We ran DFT-PBEsol on Ba3NbSn2O9 (barium niobium tin oxide) in P-3m1 and found that its cell volume V is 216.9 Å³ and its number of formula units Z is 1.
When Ti3Ga intermetallic in Pm-3m is calculated with SG4, the conventional cell volume (4 atoms) is 62.65 Å³ and the volume per atom is 15.66 Å³.
We ran DFT-PBE on La3Si2N3O4 in I-4m2 and found that its unit-cell volume is 288.8 Å³ and its number of atoms in the cell is 24.
When Pt3S2Se2Te2 in P3m1 is calculated with rev-vdW-DF2, the unit-cell volume (9 atoms) is 189.4 Å³.
When RbLi5Ca3B21F6 in P4/mmm is calculated with r2SCAN+rVV10, the unit cell volume is 721.4 Å³ and the number of atoms in the cell is 72.
When Zn4SeSTe2 in Ama2 is calculated with Stillinger-Weber (force field), the conventional cell volume is 796.5 Å³ and the number of formula units Z is 4.
When InAlPBi in Pmc21 is calculated with DFT-PBEsol, the unit cell volume is 223.9 Å³ and the number of atoms in the cell is 8.
When Cs2CuMnI2Cl4 in Fmmm is calculated with r2SCAN+rVV10, the unit-cell volume is 1217 Å³ and the number of atoms in the cell is 40.
We ran CHGNet 0.3.0 (machine-learned potential) on BaVO2 (barium vanadium oxide) in R-3m (remark: not the ground state) and found that its unit-cell volume (hexagonal axes) is 181.2 Å³, its number of formula units Z is 3 and its volume per atom is 15.10 Å³.
When Na5SrCaP3 (sodium strontium calcium phosphide) in I-4m2 is calculated with SevenNet-l3i5 (machine-learned potential), the unit-cell volume is 526.3 Å³ and the number of atoms in the cell is 20.
When KLiBr2 (potassium lithium bromide) in Cmcm is calculated with DFT-HSE06, the cell volume is 480.5 Å³ and the number of formula units Z is 4.
We ran r2SCAN+D3(BJ) on Ba2CuZn in R3m and found that its unit cell volume (hexagonal axes) is 441.0 Å³, its number of atoms in the cell is 12 and its volume per atom is 36.75 Å³.
When HfAuZn2 in F-43m is calculated with rSCAN, the volume of the unit cell (Z = 4) is 265.3 Å³.
When PbThF6 in I41/amd is calculated with r2SCAN+rVV10, the volume of the unit cell is 537.3 Å³ and the number of atoms in the cell is 32.
We ran SevenNet-l3i5 (machine-learned potential) on Tl2Ge2Cl3Br3 in P-4m2 and found that its volume of the unit cell is 314.9 Å³ and its number of formula units Z is 1.
When Cu4BiP10 (copper bismuth phosphide) in R3m is calculated with DFT-r2SCAN, the unit cell volume (hexagonal axes, 45 atoms) is 827.1 Å³.
We ran MACE-MPA-0+D3(BJ) (machine-learned potential) on BaZrN2 (barium zirconium nitride) in I-42d and found that its unit-cell volume (16 atoms) is 304.4 Å³ and its volume per atom is 19.03 Å³.
When WFe7Al12Si10 (tungsten iron aluminum silicide) in R3 is calculated with DFT-r2SCAN, the unit cell volume (hexagonal axes, 90 atoms) is 1227 Å³.
We ran PET-OMat-S (machine-learned potential) on AlB2-type TaB2 in P6/mmm and found that its unit cell volume is 27.65 Å³ and its number of formula units Z is 1.
We ran DFT-PBE on Au3CuSn4 intermetallic in P-3m1 and found that its conventional cell volume is 181.2 Å³, its number of formula units Z is 1 and its volume per atom is 22.64 Å³.
We ran DFT-r2SCAN on Sr2Ag3In intermetallic in Cm and found that its conventional cell volume is 319.2 Å³ and its number of atoms in the cell is 12.
We ran DFT-PBEsol on CdCu5 intermetallic in P6/mmm and found that its cell volume V (Z = 1) is 81.42 Å³.
When InAlNSb in P3m1 is calculated with DFT-PBEsol, the unit-cell volume (4 atoms) is 85.46 Å³.
When LiAcMgPt2 intermetallic in I-4m2 is calculated with DFT-r2SCAN, the volume of the unit cell is 211.3 Å³ and the number of formula units Z is 2.